Computed values

DFT-r2SCAN gives Li2PtP2 [P4/mbm] an E$_{f}$ of -0.80 eV atom⁻¹. DFT-r2SCAN gives ScAuGe [P-62m] an E$_{f}$ of -0.77 eV atom⁻¹. DFT-HSE06 gives LaBiO2Te [I4mm] an E$_{f}$ of -1.99 eV atom⁻¹. DFT-r2SCAN gives cadmium zirconate (CdZrO$_{3}$) [R3c] an E$_{f}$ of -2.71 eV atom⁻¹.